Calculated properties

CrBiTe2 (R-3m, no. 166) by LDA → theoretical bandgap energy 0.00 eV
Sc2VAsO8 (I-4), -1% uniaxial strain along [001] by TASK → theoretical bandgap energy 3.33 eV
InGaAl2P4 (Cm), -4.5% biaxial strain in the (001) plane by PBEsol → theoretical bandgap energy 0.85 eV
BaMgTaN3 (Cmcm, no. 63) by HSE06 → theoretical bandgap energy 2.62 eV
Na7O2Br3 (I4/mmm) by HSE06 → theoretical bandgap energy 3.41 eV
Zn2SiGeSe6 (R3, no. 146), uniaxial strain ε = +1.5% along [0001] by rVV10 → theoretical bandgap energy 0.00 eV
Ca0.75Sr0.25SnO3 (Pnma), random alloy by HSE06 → theoretical bandgap energy 3.98 eV
cubic MgZrF6 by HSE06 → theoretical bandgap energy 9.15 eV
InGa3P2Sb2 (P-4m2), -2% biaxial strain in the (001) plane by PBEsol (remark: doubtful: the gap is so narrow that the bands may be crossed or inverted) → theoretical bandgap energy 0.04 eV
LaYC4 (P4/mmm, no. 123), 1/1 SL by r2SCAN-L → theoretical bandgap energy 0.00 eV
NaPa2WO8 (Cmmm, no. 65) by r2SCAN → theoretical bandgap energy 0.24 eV
SrPt4In (F-43m) by HISS+SOC → theoretical bandgap energy 0.00 eV